Calculated properties

We ran r2SCAN+rVV10 on a (100)-oriented BeCdTe2 surface [Pmc2_1, No. 26] (terminated by CdTe over BeTe, from the bulk band edges) and found that its surface electron affinity χ is 3.15 eV.

When the (10-11) surface plane of KLaFe(CN)6 (potassium lanthanum ferrocyanide) [P-31c, No. 163] (terminated by a half-occupied layer of FeN2 over K, from the bulk band edges) is calculated with HSE, the surface electron affinity χ is 1.46 eV.

When a (10-10) film of Na3Sr3Sb2Bi (≈14-Å-thick layer with the outermost Sr substituted by Ca, indices in the ordered crystal's lattice basis) is calculated with GGA-PBEsol, the electron affinity χ is 2.69 eV.

We ran HSE on a (010)-oriented RuLuCa2O6 surface [P2_1/c, No. 14] (terminated by O over O and Ca, from the bulk band edges) and found that its surface electron affinity χ is 4.31 eV.

When a (0001)-oriented HfIn2F6 surface [P-3m1, No. 164] (terminated by In over 3 F, from the bulk band edges) is calculated with HSE, the surface electron affinity χ is 2.83 eV.

When a (110)-oriented Rh2SrF11 surface [I4/mcm, No. 140] (terminated by F (out of Rh2F4) over RhF4, from the bulk band edges) is calculated with HSE, the surface electron affinity χ is 7.61 eV.

We ran HSE on the (10-10) surface plane of Sr5(PO4)3F (strontium fluoroapatite) [P6_3/m, No. 176] (terminated by Sr over O, from the bulk band edges) and found that its surface electron affinity χ is -0.26 eV.

When a (10-1)-oriented GaNaH3BP2O10 surface [C2/c, No. 15] (terminated by a half-occupied layer of O over P, HO, O, a half-occupied layer of O and O, from the bulk band edges) is calculated with HSE, the surface electron affinity χ is 3.97 eV.

When a (100)-oriented MnLaSbO surface [P4/nmm, No. 129] (terminated by MnLaSbO over MnLaSbO, from the bulk band edges) is calculated with HSE, the surface electron affinity χ is 2.64 eV.

When the (110) surface of La15GdO24 [C2] (ending in O over LaO, from the bulk band edges) is calculated with r²SCAN, the surface electron affinity χ is 0.62 eV.

When a (1110)-oriented CdMg4S5 surface [I-4m2, No. 119] (terminated by CdMg4S5 over CdMg4S5, from the bulk band edges) is calculated with r²SCAN, the surface electron affinity χ is 3.34 eV.

When a (010)-oriented Ga2Si2O7 surface [P2_1/c, No. 14] (terminated by 2 O over Ga, from the bulk band edges) is calculated with r²SCAN, the surface electron affinity χ is 3.75 eV.